## Bi8Te9 [No. 166], p-type transport
HSE06+SOC results
Seebeck coefficient at 900 K (doping 1e+18 per cm³): -40 μV/K
Seebeck coefficient at 900 K (doping 1e+19 per cm³): -37 μV/K
Seebeck coefficient at 900 K (doping 1e+20 per cm³): -14 μV/K
Seebeck coefficient at 900 K (doping 1e+21 per cm³): 52 μV/K

## Ag2In2GeSe6 [Cc], holes
r2SCAN+SOC results
remark: The undoped crystal's own electrons and holes change the coefficient by 10 μV/K or more up to 10¹⁹ per cm³ at 900 K, and the second set's often at heavier doping and lower temperature too. Those values, of which some even have their sign reversed, hang on the gap, and on giving electrons and holes the same relaxation time. r2SCAN usually makes a gap too narrow. HSE06 gives these bands a gap of 1.34 eV
Seebeck coefficient at 900 K (doping 1e+18 per cm³): -58 μV/K
Seebeck coefficient at 900 K (doping 1e+19 per cm³): 505 μV/K
Seebeck coefficient at 900 K (doping 1e+20 per cm³): 335 μV/K
Seebeck coefficient at 900 K (doping 1e+21 per cm³): 163 μV/K

## PdY2BaO5 [No. 127], n-type conduction
HSE06+SOC results
Seebeck coefficient at 900 K (doping 1e+18 per cm³): -817 μV/K
Seebeck coefficient at 900 K (doping 1e+19 per cm³): -618 μV/K
Seebeck coefficient at 900 K (doping 1e+20 per cm³): -420 μV/K
Seebeck coefficient at 900 K (doping 1e+21 per cm³): -219 μV/K

## GaSb, p-type transport
HSE06+SOC results
Seebeck coefficient at 900 K (doping 1e+18 per cm³): 315 μV/K
Seebeck coefficient at 900 K (doping 1e+19 per cm³): 344 μV/K
Seebeck coefficient at 900 K (doping 1e+20 per cm³): 172 μV/K

## Mg3MoO6 [R3], holes
HSE06+SOC results
Seebeck coefficient at 900 K (doping 1e+18 per cm³): 856 μV/K
Seebeck coefficient at 900 K (doping 1e+19 per cm³): 658 μV/K
Seebeck coefficient at 900 K (doping 1e+20 per cm³): 460 μV/K
Seebeck coefficient at 900 K (doping 1e+21 per cm³): 265 μV/K

## Zn7P10 [Fdd2], holes
r2SCAN+SOC results
Seebeck coefficient at 900 K (doping 1e+18 per cm³): 741 μV/K
Seebeck coefficient at 900 K (doping 1e+19 per cm³): 543 μV/K
Seebeck coefficient at 900 K (doping 1e+20 per cm³): 346 μV/K
Seebeck coefficient at 900 K (doping 1e+21 per cm³): 162 μV/K

## Cd2Ge2As3P [No. 5], p-type transport
HSE06+SOC results
Seebeck coefficient at 900 K (doping 1e+18 per cm³): 582 μV/K
Seebeck coefficient at 900 K (doping 1e+19 per cm³): 407 μV/K
Seebeck coefficient at 900 K (doping 1e+20 per cm³): 234 μV/K
Seebeck coefficient at 900 K (doping 1e+21 per cm³): 106 μV/K

## VBiCa2O6 [No. 36], n-type conduction
r2SCAN+SOC results
remark: The electrons are so heavy that they may hop rather than move in bands, which the calculation assumes
Seebeck coefficient at 900 K (doping 1e+18 per cm³): -852 μV/K
Seebeck coefficient at 900 K (doping 1e+19 per cm³): -654 μV/K
Seebeck coefficient at 900 K (doping 1e+20 per cm³): -456 μV/K
Seebeck coefficient at 900 K (doping 1e+21 per cm³): -257 μV/K

## W2CuDyO8 [No. 2], p-type transport
hybrid DFT (HSE06) results
Seebeck coefficient at 900 K (doping 1e+18 per cm³): 772 μV/K
Seebeck coefficient at 900 K (doping 1e+19 per cm³): 574 μV/K
Seebeck coefficient at 900 K (doping 1e+20 per cm³): 376 μV/K
Seebeck coefficient at 900 K (doping 1e+21 per cm³): 179 μV/K